HSE06 + spin-orbit coupling predicts that hole transport in ZnRh₂O₄ [Fd3̄m] has a thermoelectric power at 600 K and a carrier density of 1e+18 cm⁻³ of 845 uV/K, a thermoelectric power at 600 K and a carrier density of 1e+19 cm⁻³ of 647 uV/K, a thermoelectric power at 600 K and a carrier density of 1e+20 cm⁻³ of 449 uV/K and a thermoelectric power at 600 K and a carrier density of 1e+21 cm⁻³ of 254 uV/K.
HSE06 + spin-orbit coupling predicts that hole transport in KPt₂Se₃ [R3̄m] has a thermoelectric power at 600 K and a carrier density of 1e+18 cm⁻³ of 682 uV/K, a thermoelectric power at 600 K and a carrier density of 1e+19 cm⁻³ of 484 uV/K, a thermoelectric power at 600 K and a carrier density of 1e+20 cm⁻³ of 289 uV/K and a thermoelectric power at 600 K and a carrier density of 1e+21 cm⁻³ of 115 uV/K.
r2SCAN + spin-orbit coupling gives hole transport in Mg₅TeSe₄ [I4̄m2] a thermoelectric power at 600 K and a carrier density of 1e+18 cm⁻³ of 699 uV/K, a thermoelectric power at 600 K and a carrier density of 1e+19 cm⁻³ of 500 uV/K, a thermoelectric power at 600 K and a carrier density of 1e+20 cm⁻³ of 302 uV/K and a thermoelectric power at 600 K and a carrier density of 1e+21 cm⁻³ of 100 uV/K.
r2SCAN + spin-orbit coupling predicts that electron transport in SrAl₂Si₂O₈ [P3̄c1] has a thermoelectric power at 600 K and a carrier density of 1e+18 cm⁻³ of -491 uV/K and a thermoelectric power at 600 K and a carrier density of 1e+19 cm⁻³ of -296 uV/K.
r2SCAN + spin-orbit coupling predicts that hole transport in C₁₀H₁₆Ag₂I₄N₄ [P1̄] has a thermoelectric power at 600 K and a carrier density of 1e+18 cm⁻³ of 679 uV/K, a thermoelectric power at 600 K and a carrier density of 1e+19 cm⁻³ of 481 uV/K, a thermoelectric power at 600 K and a carrier density of 1e+20 cm⁻³ of 282 uV/K and a thermoelectric power at 600 K and a carrier density of 1e+21 cm⁻³ of 82 uV/K.
r2SCAN + spin-orbit coupling gives electron transport in SrYCuTe₃ [Cmcm] (remark: The undoped crystal's own electrons and holes change the coefficient by 10 μV/K or more up to 10¹⁹ per cm³ at 900 K, and the second set's often at heavier doping and lower temperature too. Those values hang on the gap, and on giving electrons and holes the same relaxation time. r2SCAN usually makes a gap too narrow. HSE06 gives these bands a gap of 0.97 eV) a thermoelectric power at 600 K and a carrier density of 1e+18 cm⁻³ of -522 uV/K, a thermoelectric power at 600 K and a carrier density of 1e+19 cm⁻³ of -330 uV/K, a thermoelectric power at 600 K and a carrier density of 1e+20 cm⁻³ of -149 uV/K and a thermoelectric power at 600 K and a carrier density of 1e+21 cm⁻³ of -47 uV/K.
HSE06 + spin-orbit coupling predicts that holes in SrAl2Ge2 [P-3m1] has a thermoelectric power at 600 K and a carrier density of 1e+18 cm⁻³ of -81 uV/K, a thermoelectric power at 600 K and a carrier density of 1e+19 cm⁻³ of -70 uV/K, a thermoelectric power at 600 K and a carrier density of 1e+20 cm⁻³ of 41 uV/K and a thermoelectric power at 600 K and a carrier density of 1e+21 cm⁻³ of 54 uV/K.
HSE06 + spin-orbit coupling predicts that holes in Sr5Bi2Te2S6 [P-3m1] has a thermoelectric power at 600 K and a carrier density of 1e+18 cm⁻³ of 445 uV/K, a thermoelectric power at 600 K and a carrier density of 1e+19 cm⁻³ of 260 uV/K and a thermoelectric power at 600 K and a carrier density of 1e+20 cm⁻³ of 90 uV/K.
HSE06 + spin-orbit coupling predicts that electron transport in Ba₉Ge₄O [I4/m] has a thermoelectric power at 600 K and a carrier density of 1e+18 cm⁻³ of -319 uV/K, a thermoelectric power at 600 K and a carrier density of 1e+19 cm⁻³ of -287 uV/K, a thermoelectric power at 600 K and a carrier density of 1e+20 cm⁻³ of -154 uV/K and a thermoelectric power at 600 K and a carrier density of 1e+21 cm⁻³ of -54 uV/K.
r2SCAN + spin-orbit coupling predicts that electrons in KMo3S3 [P63/m] (remark: The undoped crystal's own electrons and holes change the coefficient by 10 μV/K or more up to 10²⁰ per cm³ at 300 K, up to 10²⁰ at 600 K and up to 10²⁰ at 900 K, and the second set's often at heavier doping and lower temperature too. Those values hang on the overlap, and on giving electrons and holes the same relaxation time. r2SCAN can close a real gap. HSE06 gives these bands no gap) has a thermoelectric power at 600 K and a carrier density of 1e+18 cm⁻³ of -2 uV/K, a thermoelectric power at 600 K and a carrier density of 1e+19 cm⁻³ of -3 uV/K, a thermoelectric power at 600 K and a carrier density of 1e+20 cm⁻³ of -7 uV/K and a thermoelectric power at 600 K and a carrier density of 1e+21 cm⁻³ of -23 uV/K.
r2SCAN + spin-orbit coupling predicts that hole transport in hexagonal WC (remark: The undoped crystal's own electrons and holes change the coefficient by 10 μV/K or more up to 10²¹ per cm³ at 300 K, up to 10²¹ at 600 K and up to 10²¹ at 900 K, and the second set's often at heavier doping and lower temperature too. Those values hang on the overlap, and on giving electrons and holes the same relaxation time. r2SCAN can close a real gap. HSE06 gives these bands no gap) has a thermoelectric power at 600 K and a carrier density of 1e+18 cm⁻³ of 22 uV/K, a thermoelectric power at 600 K and a carrier density of 1e+19 cm⁻³ of 22 uV/K, a thermoelectric power at 600 K and a carrier density of 1e+20 cm⁻³ of 22 uV/K and a thermoelectric power at 600 K and a carrier density of 1e+21 cm⁻³ of 24 uV/K.
r2SCAN + spin-orbit coupling predicts that hole transport in RuP₃ [P1̄] (remark: The undoped crystal's own electrons and holes change the coefficient by 10 μV/K or more up to 10¹⁸ per cm³ at 900 K, and the second set's often at heavier doping and lower temperature too. Those values hang on the gap, and on giving electrons and holes the same relaxation time. r2SCAN usually makes a gap too narrow. HSE06 gives these bands a gap of 1.91 eV) has a thermoelectric power at 600 K and a carrier density of 1e+18 cm⁻³ of 714 uV/K, a thermoelectric power at 600 K and a carrier density of 1e+19 cm⁻³ of 516 uV/K, a thermoelectric power at 600 K and a carrier density of 1e+20 cm⁻³ of 321 uV/K and a thermoelectric power at 600 K and a carrier density of 1e+21 cm⁻³ of 144 uV/K.